Computed values

formula  symmetry  case  theory  remark  calculated band-gap energy [eV]  measured
Mg3CdHfO6  R3m  -  vdW-DF-C09  -  0.00  -
rhombohedral Sc2PdB3C3Bi  R3, No. 146  -  HSE  -  0.30  -
triclinic MoBa2N3  P-1, No. 2  -  HSE  -  1.34  -
tetragonal Os2Si3  P-4c2, No. 116  -  r²SCAN  -  0.84  Os2Si3 (Pbcn): band gap = 2.3 eV (direct, approximate)
hexagonal MoMgN2  P6_3/mmc, No. 194  -  GW (G₀W₀@HSE06)  -  1.40  -
tetragonal AgBaTeF  P4/nmm, No. 129  -  G0W0 with spin-orbit coupling  -  2.61  -
rhombohedral Pa2CCl2  R-3m, No. 166  -  HSE  -  0.00  -
rhombohedral ZnCs4P2  R-3m, No. 166  +1.6% biaxial strain in the (0001) plane  HISS+SOC  -  1.63  -
orthorhombic Hg2CdS2Se  Cmc2_1, No. 36  -  HSE  -  0.81  -
tetragonal ZnMg3Ca4  P4/mmm, No. 123  -  r²SCAN  -  0.00  -
LaPt2Au3  Imm2  -  HSE  -  0.00  -
trigonal HfGa2CdO6  P-3m1, No. 164  (11-20) facet, 5.1 Å film  HSE  -  3.57  -
orthorhombic HfAu2Rb2S4  C222, No. 21  on the lattice of Rb2Ag2HfS4  GGA-PBEsol  -  1.01  -
CdAt2  R-3m  -  r2SCAN+rVV10  -  1.81  -
triclinic C28H10F10  P-1, No. 2  -  HSE  -  3.20  -
monoclinic AlCa3N3  P2_1/c, No. 14  -  an optimally tuned hybrid  -  3.92  -
tetragonal RhYPO  P4/nmm, No. 129  (101) facet, 10.5 Å film  PBEsol+DMFT  -  0.00  -
rhombohedral CoRu3Sc2  R-3m, No. 166  -  LDA (VWN)  -  0.00  -
monoclinic AsTe  C2/m, No. 12  -  HSE12s  -  0.00  -
tetragonal IrMnBaAs2  I-4m2, No. 119  -  HSE  -  0.00  -
W3MoS2Se6  P3m1  -  HISS  -  0.95  -
Rb2BaPb2Te4  C2/m  -  AM05  -  0.82  -
monoclinic Sc2Br3Cl  C2/m, No. 12  -  HSE  -  0.79  -
trigonal ZnCd2Mg3Te6  P3m1, No. 156  -  HSE  -  1.95  -
monoclinic SnCdCu2SeS3  Cm, No. 8  -  HSE06+D3  -  1.16  -
monoclinic DyPm2Li3Se6  C2/m, No. 12  -  HSE  4f levels left out  2.21  -
monoclinic Al9Nb2Ta  C2/m, No. 12  (100) facet, 4.3 Å film  r²SCAN  -  0.00  -
orthorhombic Al12W2NbTi  Pmmm, No. 47  +1.5% uniaxial strain along [100], other dimensions held  HSE  -  0.00  -
trigonal GeAs4Se7  P-3m1, No. 164  -  an optimally tuned hybrid with spin-orbit coupling  -  0.45  -
calcite-type AlBO3  -  -  HSE  -  7.95  -
monoclinic GaCuAg  Cc, No. 9  -  HSE  -  0.00  -
orthorhombic Pt5Sc  Cmmm, No. 65  -  r²SCAN  -  0.00  -